Q: What does r2SCAN+U give for the barium titanium oxide Ba<sub>3</sub>Ti<sub>2</sub>O<sub>6</sub> (I4/mmm)?
A: The electronic DOS at the Fermi energy is 0.15 per eV per atom.

Task: estimate the r2SCAN result for grossite CaAl<sub>4</sub>O<sub>7</sub>.
Answer: E<sub>form</sub> -3.32 eV atom⁻¹
Measurements on it find a formation enthalpy of -950.7 kcal/mol (298 K).

Q: What does r2SCAN+rVV10 give for the cesium mercury vanadium chloride CsHg<sub>2</sub>VCl<sub>8</sub> (P-1)?
A: The E<sub>form</sub> is -1.38 eV atom⁻¹.

Q: What does PBEsol give for the Ti-Pt compound TiPt<sub>3</sub> (I4/mmm)?
A: The ab-plane electron-phonon resistivity at 300 K is 25.97 μΩ·cm, the ρ<sub>c</sub> (phonon-limited, 300 K) is 13.15 μΩ·cm, the electron-phonon coupling strength λ is 0.264 and the electron MFP at 300 K is 8.534 nm.

Task: estimate the r2SCAN result for the iridium indium boride Ir<sub>6</sub>In<sub>5</sub>B<sub>2</sub> (P-62m).
Answer: Ir 5d partial density of states at the Fermi level per eV per Ir atom 0.84, In 5s partial density of states at the Fermi level per eV per In atom 0.051, In 5p partial density of states at the Fermi level per eV per In atom 0.19 and B 2p partial density of states at the Fermi level per eV per B atom 0.19

Q: What does r2SCAN give for the zirconium tin oxide ZrSnO<sub>4</sub> (C2/c) (calculated at 300 K)?
A: The frequency ω at which the normalized cumulative κ<sub>L</sub> reaches 50% is 77 cm^-1 and the frequency ω at which the normalized cumulative κ<sub>L</sub> reaches 90% is 269 cm^-1.

Task: estimate the r2SCAN result for the copper hafnium sulfide CuHf<sub>2</sub>S<sub>4</sub> (Fd-3m) (remark: metallic, and in good metals electrons carry most of the heat).
Answer: K/G 2.66, longitudinal sound velocity v<sub>L</sub> 4.72 km s⁻¹, S-wave velocity V<sub>S</sub> 2.36 km s⁻¹, Debye sound velocity v<sub>D</sub> 2.65 km s⁻¹, Debye temperature θ<sub>D</sub> 293 K and minimum lattice thermal conductivity κ<sub>min</sub> 0.72 W m-1 K-1

Q: What does r2SCAN give for the calcium ruthenium phosphide CaRuP (P4/nmm)?
A: The interband ε<sub>2</sub> at 3 eV is 11 and the interband ε<sub>2</sub> at 5 eV is 7.8.

Task: estimate the PBEsol result for the indium titanium nitride InTiN<sub>2</sub> (R-3m).
Answer: E<sub>form</sub> -0.59 eV atom⁻¹

Q: What does HSE06 give for Fe2Si8As3P5 (P1) (P1 order with 42% unlike pairs)?
A: The calculated E<sub>g</sub> (direct) is 1.973 eV and the configurational energy relative to the ordered P1 structure containing 58% unlike pairs is -0.116 meV/atom.

Task: estimate the r2SCAN result for the ZrCr<sub>2</sub>/Si(001) interface.
Answer: interfacial energy per unit area (γ<sub>int</sub>) 0.22 J/m2

Task: estimate the MACE-MPA-0+D3(BJ) (machine-learned potential) result for the potassium lanthanum tin oxide KLaSn<sub>2</sub>O<sub>6</sub> (Imm2).
Answer: lowest zone-center optical phonon frequency (negative if imaginary) -86.10 cm^-1